First-principles data

MgCN2 (magnesium cyanamide) (space group R-3m), (11-20) in-plane biaxial strain of -1%; HSE06+BSE; E_B of the lowest-lying direct exciton: 1.415 eV; n(589 nm) with excitonic effects: 1.929
2-manganese tetraphosphide (space group P-1); r2SCAN with HSE06 band edges; p-type Fermi-level pinning energy relative to the valence band maximum: -0.86 eV; E_C − E_F at the n-type dopability limit: -0.42 eV
yttrium tantalum nitride (YTaN2) (space group Pnma); r²SCAN; ε_2 at 3 eV excluding the intraband (Drude) term: 7.4; ε_2 at 5 eV excluding the intraband (Drude) term: 8.0
magnesium palladium fluoride (MgPdF6) (space group P-31c); r²SCAN; rms vibrational amplitude of magnesium along a single axis at T = 298 K: 0.086 Å; rms vibrational amplitude of palladium along a single axis at T = 298 K: 0.072 Å; rms vibrational amplitude of fluorine along a single axis at T = 298 K: 0.103 Å
strontium gold tin selenide (SrAu2SnSe4) (space group I222), Se monovacancy, in the growth limit that most favours this defect; r2SCAN+rVV10 with HSE06 band edges (remark: further charges may be stable); charge-state 0 formation energy (E_F at the VB maximum): 1.12 eV
Rb2ZrCl4Br2 (space group I4/mmm); r²SCAN; minimum optical phonon frequency ω_min at the Γ point (imaginary modes negative): -27.02 cm-1; direction-averaged optical dielectric constant: 2.959; polarization-averaged long-wavelength refractive index: 1.720; birefringence Δn (n_e − n_o): 0.048
barium silver silicide (Ba2AgSi3) (space group Fddd), p-type carriers; r2SCAN+SOC (remark: The undoped crystal's own electrons and holes change the coefficient by 10 μV/K or more up to 10¹⁹ per cm³ at 300 K, up to 10²⁰ at 600 K and up to 10²¹ at 900 K, and the second set's often at heavier doping and lower temperature too. Those values, of which some even have their sign reversed, hang on the gap, and on giving electrons and holes the same relaxation time. r2SCAN usually makes a gap too narrow); Seebeck coefficient at 900 K and a carrier concentration of 1e+18 cm⁻³: -70 μV K⁻¹; Seebeck coefficient at 900 K and a carrier concentration of 1e+19 cm⁻³: -66 μV K⁻¹; Seebeck coefficient at 900 K and a carrier concentration of 1e+20 cm⁻³: -29 μV K⁻¹; Seebeck coefficient at 900 K and a carrier concentration of 1e+21 cm⁻³: 93 μV K⁻¹
RhSi3P3 (space group P2_1), n-type carriers; HSE06+SOC; Seebeck coefficient at 900 K and a carrier concentration of 1e+18 cm⁻³: -715 μV K⁻¹; Seebeck coefficient at 900 K and a carrier concentration of 1e+19 cm⁻³: -517 μV K⁻¹; Seebeck coefficient at 900 K and a carrier concentration of 1e+20 cm⁻³: -321 μV K⁻¹; Seebeck coefficient at 900 K and a carrier concentration of 1e+21 cm⁻³: -138 μV K⁻¹